Simulation summary

At the DFT-PBEsol level, Ni5CoFe2 in Pmmm shows a conventional cell volume of 84.70 Å³ and a number of atoms in the cell of 8.
According to PET-OMat-S (machine-learned potential), NbW2 in Cmme has a unit cell volume of 201.7 Å³, a number of formula units Z of 4 and a volume per atom of 16.81 Å³.
At the r²SCAN+SOC level, TaAsP in Cm shows a cell volume V (12 atoms) of 203.7 Å³.
According to MEAM (force field), Ni12FeMn3 in P4/mmm has a conventional cell volume of 180.4 Å³, a number of formula units Z of 1 and a volume per atom of 11.28 Å³.
According to r²SCAN+SOC, BaZn2AlSi in Fmm2 has a unit cell volume (20 atoms) of 428.9 Å³ and a volume per atom of 21.45 Å³.
At the PET-OMat-S (machine-learned potential) level, CdHgBe2S4 in P3m1 shows a volume of the unit cell of 160.8 Å³ and a number of formula units Z of 1.
According to EAM (force field), AlPd5 in P4/mmm (remark: doubtful: it relaxed to a cell whose proportions differ from the given one's by over 8%) has a volume of the conventional unit cell (6 atoms) of 90.20 Å³.
According to r²SCAN+D3(BJ)+SOC, PtWNb6 in I4/mmm has a unit cell volume (Z = 2) of 273.1 Å³.
At the DFT-r2SCAN level, 1T-ZrS2 in P-3m1 shows a unit-cell volume (Z = 1) of 71.97 Å³.
According to DFT-HSE06, AlAgPtSc in F-43m has a unit-cell volume of 268.1 Å³ and a number of formula units Z of 4.
At the r²SCAN+D4 level, (C2H4O)2(Cl2) in P-1 shows a unit cell volume (16 atoms) of 190.1 Å³ and a volume per atom of 11.88 Å³.
According to DFT-r2SCAN, TcTiLi4O6 in C2 has a unit cell volume of 215.5 Å³, a number of atoms in the cell of 24 and a volume per atom of 8.980 Å³.
At the DFT-r2SCAN level, BNO4 in P3121 shows a volume of the conventional unit cell of 136.1 Å³ and a number of atoms in the cell of 18.
At the DFT-PBE level, CsRbZrBr3I3 in C2 shows a cell volume of 753.4 Å³ and a number of atoms in the cell of 18.
At the DFT-PBE level, Ti3SrBa2O9 in Pm shows a volume of the unit cell of 196.9 Å³, a number of atoms in the cell of 15 and a volume per atom of 13.13 Å³.
At the DFT-PBE level, LiMn2O4 in Fd-3m shows a unit cell volume (Z = 8) of 540.4 Å³.
According to DFT (LDA), NiSi2 in Fm-3m has a conventional cell volume of 154.2 Å³, a number of atoms in the cell of 12 and a volume per atom of 12.85 Å³.
According to DFT-PBEsol, SnAuAg2 in Pmmn has a volume of the conventional unit cell (8 atoms) of 146.0 Å³.
According to DFT-PBEsol, V2Nb4C3 in P31m has a volume of the unit cell (9 atoms) of 115.1 Å³.
At the r²SCAN+rVV10 level, calcium chromate(VI) in I41/amd shows a volume of the unit cell of 322.4 Å³ and a number of atoms in the cell of 24.
According to DFT (LDA), MnCdPI in Cm has a unit cell volume (8 atoms) of 188.2 Å³ and a volume per atom of 23.52 Å³.
According to DFT-HSE06, AgFrF5 in C2/m has a cell volume V of 273.3 Å³ and a number of formula units Z of 2.
At the rev-vdW-DF2 level, r-BN in R3m shows a unit cell volume (hexagonal axes) of 53.28 Å³ and a number of atoms in the cell of 6.
According to DFT-r2SCAN, ilmenite-type lithium metaniobate in R-3 has a cell volume (hexagonal axes, 30 atoms) of 334.2 Å³ and a volume per atom of 11.14 Å³.
At the DFT-r2SCAN level, SiSeS in I212121 shows a unit cell volume of 292.4 Å³ and a number of formula units Z of 4.
At the DFT-PBE level, HfNb5N6 in C2/m shows a unit cell volume of 264.1 Å³, a number of atoms in the cell of 24 and a volume per atom of 11.01 Å³.
According to DFT-r2SCAN, Ra3CoC3N3 in P63/m has a unit cell volume (Z = 2) of 443.0 Å³.
At the DFT-PBE level, Cd2AuAgSb2 in P-4m2 shows a conventional cell volume (6 atoms) of 149.1 Å³ and a volume per atom of 24.85 Å³.
According to DFT-r2SCAN, LiCaPb2 in Fm-3m has a volume of the conventional unit cell of 427.4 Å³ and a number of atoms in the cell of 16.
At the DFT-PBE level, LiMn2VS4 in I-42m shows a conventional cell volume (Z = 2) of 326.7 Å³.
At the DFT-r2SCAN level, RuCoV2GeAs in P21/m shows a cell volume (Z = 2) of 164.5 Å³ and a volume per atom of 13.71 Å³.
According to r²SCAN+rVV10, 1T-niobium(IV) telluride has a unit cell volume of 81.57 Å³ and a number of atoms in the cell of 3.